1. In₃Te₄I (C2), light: sun, lifetime: 1, gap: G0W0, bands: semilocal: a photovoltaic cell's simulation (drift-diffusion, with G0W0's gap and AMSET on r2SCAN's bands) solar cell efficiency 18.1 %, open-circuit voltage under solar illumination 1.00 V, short-circuit photocurrent normalised to incident solar power 222 mA/W, FF under sunlight 81 %